DFT results

Task: estimate the r2SCAN with HSE06 band edges result for Ce on Hf's site in Hf3O3N2 (Cm) (site 2a at 0.06 0 0.69).
Answer: N_unpaired (q = -4) 2

Q: What does r2SCAN with HSE06 band edges give for the Sᵢ defect in orthorhombic BeHgS₂ (No. 33)?
A: The N_unpaired (q = +2) is 0.00, the N_unpaired (q = +1) is 1 and the N_unpaired (q = 0) is 0.00.

Q: What does r2SCAN with HSE06 band edges give for V on Li's site in Cs3LiTi7O16 (P1) (remark: further charges may be stable)?
A: The N_unpaired (q = +4) is 0.00, the N_unpaired (q = +3) is 1, the N_unpaired (q = +2) is 2, the N_unpaired (q = +1) is 3 and the N_unpaired (q = 0) is 4.

Q: What does r2SCAN with HSE06 band edges give for Al on Mg's site in Mg6SnO8 (Fm-3m) (remark: further charges may be stable; The perfect crystal gains by a distortion that a defect or a carrier set off in another calculation, so it is probably unstable at 0 K, and these numbers are for the undistorted form)?
A: The N_unpaired (q = +1) is 0.00 and the N_unpaired (q = 0) is 1.

Task: estimate the r2SCAN+rVV10 with HSE06 band edges result for the V(Ga) defect in m-GaTe (site 4i at 0.26 0 0.7).
Answer: N_unpaired (q = -1) 0.00, N_unpaired (q = -2) 1 and N_unpaired (q = -3) 0.00

Task: estimate the r2SCAN+rVV10 with HSE06 band edges result for Cd on Se's site in Mg2CdSe3 (Cc) (site 4a at 0.37 0.09 0.12).
Answer: N_unpaired (q = +3) 1, N_unpaired (q = +2) 0.00, N_unpaired (q = +1) 1 and N_unpaired (q = 0) 0.00

Q: What does r2SCAN with HSE06 band edges give for the N(O) defect in monoclinic SnSe₂O₆ (No. 14) (site 4e at 0.35 0.65 0.58)?
A: The N_unpaired (q = +3) is 0.00, the N_unpaired (q = +2) is 1, the N_unpaired (q = +1) is 0.00, the N_unpaired (q = 0) is 1 and the N_unpaired (q = -1) is 0.00.

Q: What does r2SCAN+rVV10 with HSE06 band edges give for the Ni(Sn) defect in kesterite SnZnCuAgSe₄ (remark: further charges may be stable)?
A: The N_unpaired (q = 0) is 0.00 and the N_unpaired (q = -1) is 3.

Task: estimate the r2SCAN with HSE06 band edges result for the V(Al) defect in monoclinic Al₂Si₂O₇ (No. 15).
Answer: N_unpaired (q = -2) 1 and N_unpaired (q = -3) 0.00

Q: What does r2SCAN with HSE06 band edges give for the V(Te) defect in trigonal BaGeTeO₆ (No. 149) (remark: further charges may be stable)?
A: The N_unpaired (q = -3) is 1 and the N_unpaired (q = -4) is 0.00.

Task: estimate the r2SCAN with HSE06 band edges result for Li on Cd's site in CdGaAsS (R3m) (remark: further charges may be stable).
Answer: N_unpaired (q = 0) 1 and N_unpaired (q = -1) 0.00

Task: estimate the r2SCAN+rVV10 with HSE06 band edges result for the Kᵢ defect in cubic K₄GeSe₄ (No. 218).
Answer: N_unpaired (q = +1) 0.00 and N_unpaired (q = 0) 1

Task: estimate the r2SCAN+rVV10 with HSE06 band edges result for interstitial Y in Y2Se3 (Fddd) (remark: further charges may be stable).
Answer: N_unpaired (q = +3) 0.00 and N_unpaired (q = +2) 1

Q: What does r2SCAN with HSE06 band edges give for the Sbᵢ defect in orthorhombic Ca₂Sb₂O₇ (No. 74) (remark: further charges may be stable)?
A: The N_unpaired (q = +5) is 0.00, the N_unpaired (q = +3) is 0.00, the N_unpaired (q = +2) is 1 and the N_unpaired (q = +1) is 0.00.

Task: estimate the r2SCAN with HSE06 band edges result for N vacancy in GaAl2N3 (Cm) (site 2a at 0.85 0 0.82) (remark: further charges may be stable).
Answer: N_unpaired (q = +3) 0.00, N_unpaired (q = +1) 0.00, N_unpaired (q = 0) 1 and N_unpaired (q = -1) 0.00

Task: estimate the r2SCAN with HSE06 band edges result for the C(O) defect in X1-La₂SiO₅ (site 4e at 0.29 0.07 0.37).
Answer: N_unpaired (q = +4) 0.00, N_unpaired (q = +3) 1, N_unpaired (q = +2) 0.00, N_unpaired (q = 0) 0.00, N_unpaired (q = -1) 1 and N_unpaired (q = -2) 0.00

Q: What does r2SCAN with HSE06 band edges give for the Liᵢ defect in trigonal CsNO₂ (No. 152)?
A: The N_unpaired (q = +1) is 0.00 and the N_unpaired (q = 0) is 1.

Q: What does r2SCAN with HSE06 band edges give for the Ptᵢ defect in cooperite (PtS) (remark: further charges may be stable)?
A: The N_unpaired (q = +2) is 0.00, the N_unpaired (q = +1) is 1 and the N_unpaired (q = 0) is 0.00.

Q: What does r2SCAN with HSE06 band edges give for the V(Al) defect in monoclinic AlCuTeS (No. 9)?
A: The N_unpaired (q = -2) is 1 and the N_unpaired (q = -3) is 0.00.

Task: estimate the r2SCAN with HSE06 band edges result for Cu on Zn's site in beta-Zn2P2O7 (C2/m).
Answer: N_unpaired (q = +1) 0.00, N_unpaired (q = 0) 1 and N_unpaired (q = -1) 0.00

Q: What does r2SCAN with HSE06 band edges give for the Mo(V) defect in triclinic V₄Bi₆CaO₂₀ (No. 2) (site 2i at 0.06 0.27 0.76)?
A: The N_unpaired (q = +1) is 0.00, the N_unpaired (q = 0) is 1 and the N_unpaired (q = -1) is 0.00.

Q: What does r2SCAN with HSE06 band edges give for Cu on Nb's site in CuNb13O33 (C2/m) (site 4i at 0.14 0 0.97) (remark: further charges may be stable; By its imaginary polar vibration the perfect crystal would distort at 0 K, and these numbers are for the undistorted form)?
A: The N_unpaired (q = -2) is 0.00, the N_unpaired (q = -3) is 1 and the N_unpaired (q = -4) is 0.00.

Q: What does r2SCAN with HSE06 band edges give for the Vac(V) defect in orthorhombic VBa₂N₃ (No. 64) (remark: further charges may be stable)?
A: The N_unpaired (q = +3) is 0.00, the N_unpaired (q = +1) is 0.00 and the N_unpaired (q = -2) is 1.

Task: estimate the r2SCAN with HSE06 band edges result for W on Zr's site in ZrO2 (Pca21) (remark: further charges may be stable).
Answer: N_unpaired (q = +2) 0.00, N_unpaired (q = +1) 1, N_unpaired (q = 0) 2, N_unpaired (q = -1) 3 and N_unpaired (q = -3) 1